DFT results

## LiC2O2 (C2/m)
DFT-r2SCAN results
lowest optical phonon at the zone centre (negative if imaginary): 89.85 cm⁻¹

## HgCa2NP (P4/mmm)
DFT-PBEsol results
lowest optical phonon at the zone centre (negative if imaginary): -26.65 cm⁻¹

## Hg2Zn4S3Se3 (P3m1), +2% uniaxial strain along [0001], other dimensions held
PET-OMAD-S (machine-learned potential) results
lowest optical phonon at the zone centre (negative if imaginary): 22.86 cm⁻¹

## K2NaLiTeSe (I212121)
DFT-r2SCAN results
lowest optical phonon at the zone centre (negative if imaginary): 54.82 cm⁻¹

## HfFe2 (Fd-3m)
PET-OMat-S (machine-learned potential) results
lowest optical phonon at the zone centre (negative if imaginary): 133.6 cm⁻¹

## TiPb2Se2S2 (Fmm2)
DFT-r2SCAN results
lowest optical phonon at the zone centre (negative if imaginary): 39.80 cm⁻¹

## MoRu2Nb3 (Amm2)
PET-OMat-S (machine-learned potential) results
lowest optical phonon at the zone centre (negative if imaginary): 117.7 cm⁻¹

## La6N4SeS (C2/m)
DFT-r2SCAN results
lowest optical phonon at the zone centre (negative if imaginary): 76.11 cm⁻¹

## Mg4ZnS4Te (Imm2)
PET-MAD-S 1.6 (machine-learned potential) results
lowest optical phonon at the zone centre (negative if imaginary): 54.05 cm⁻¹

## Si3GeSn2 (I-4m2)
DFT-PBEsol results
lowest optical phonon at the zone centre (negative if imaginary): 61.03 cm⁻¹

## ordered ScTe0.5Se1.5 (P1)
SOGGA results
lowest optical phonon at the zone centre (negative if imaginary): 46.95 cm⁻¹

## In2Pb2O5 (P4/mmm), lattice parameters set to Ba2In2O5 values
DFT-r2SCAN results
lowest optical phonon at the zone centre (negative if imaginary): -158.3 cm⁻¹

## PdNb2 (I4/mcm), (001) plane strained biaxially by -2.4%
WC results
lowest optical phonon at the zone centre (negative if imaginary): 84.28 cm⁻¹

## Pt3Al (Pm-3m), -1.5% uniaxial strain along [111]
DFT-PBEsol results
lowest optical phonon at the zone centre (negative if imaginary): 100.8 cm⁻¹

## ordered Hg0.25Zn0.75Te (Amm2)
CHGNet 0.3.0 (machine-learned potential) results
lowest optical phonon at the zone centre (negative if imaginary): 18.19 cm⁻¹

## Cd3Hg3Se2S4 (Cm)
Stillinger-Weber (force field) results
lowest optical phonon at the zone centre (negative if imaginary): 59.07 cm⁻¹

## zircon VLuO4, uniaxial [110] strain of +1%
DFT-r2SCAN results
lowest optical phonon at the zone centre (negative if imaginary): 98.19 cm⁻¹
mean electronic relative permittivity: 4.137
long-wavelength refractive index (mean over directions): 2.034

## AlNiMn (P4/nmm)
DFT-HSE06 results
lowest optical phonon at the zone centre (negative if imaginary): 149.8 cm⁻¹

## Cd2Pb2S3Te (Cm), uniaxial [010] strain of -0.8%
PET-MAD-S 1.6 (machine-learned potential) results
lowest optical phonon at the zone centre (negative if imaginary): 37.33 cm⁻¹

## GaAuLaCa (F-43m)
DFT-r2SCAN results
lowest optical phonon at the zone centre (negative if imaginary): 58.45 cm⁻¹

## GaCu2Ir (P4/mmm)
MACE-MPA-0 (machine-learned potential) results
lowest optical phonon at the zone centre (negative if imaginary): 107.6 cm⁻¹

## Ni2In-type Fe2Ge
PET-OMat-S (machine-learned potential) results
lowest optical phonon at the zone centre (negative if imaginary): -114.0 cm⁻¹

## NbOIBr2 (C2)
SevenNet-l3i5+D3(BJ) (machine-learned potential) results
lowest optical phonon at the zone centre (negative if imaginary): 29.12 cm⁻¹

## InSb3P2As2 (Cm), lattice parameters set to InGa3P2As2 values
PET-OMAD-S (machine-learned potential) results
lowest optical phonon at the zone centre (negative if imaginary): 34.82 cm⁻¹

## ordered In0.25Ga0.75Sb (P3m1)
DFT-r2SCAN results
lowest optical phonon at the zone centre (negative if imaginary): 31.87 cm⁻¹
mean lattice thermal conductivity at 300 K: 13.80 W/(m K)
lattice thermal conductivity across the c axis at 300 K: 15.23 W/(m K)
mean lattice thermal conductivity at 300 K with a single isotope of each element: 14.00 W/(m K)

## MoSi2C3 (P63mc)
MACE-MPA-0 (machine-learned potential) results
lowest optical phonon at the zone centre (negative if imaginary): 73.40 cm⁻¹

## Re3Se4Te2 (P-3m1)
r2SCAN+rVV10 results
lowest optical phonon at the zone centre (negative if imaginary): 17.93 cm⁻¹

## SnHf2SSe5 (P3m1)
r2SCAN+D3(BJ) results
lowest optical phonon at the zone centre (negative if imaginary): 17.44 cm⁻¹

## GaInCu2Se4 (I-4)
DFT-PBEsol results
lowest optical phonon at the zone centre (negative if imaginary): 58.91 cm⁻¹
mean lattice thermal conductivity at 300 K: 7.151 W/(m K)
lattice thermal conductivity across the c axis at 300 K: 7.156 W/(m K)
lattice thermal conductivity along the c axis at 300 K: 7.142 W/(m K)
mean lattice thermal conductivity at 300 K with a single isotope of each element: 7.213 W/(m K)

## CuCsC2 (P4/mmm)
DFT-r2SCAN results
lowest optical phonon at the zone centre (negative if imaginary): 28.55 cm⁻¹
mean electronic relative permittivity: 3.542
long-wavelength refractive index (mean over directions): 1.882

## In2Y2Se5S (Cm), uniaxial [001] strain of -4.5%
rVV10 results
lowest optical phonon at the zone centre (negative if imaginary): 24.27 cm⁻¹

## cubic ReO3, under 3 GPa pressure
DFT (LDA) results
lowest optical phonon at the zone centre (negative if imaginary): 366.2 cm⁻¹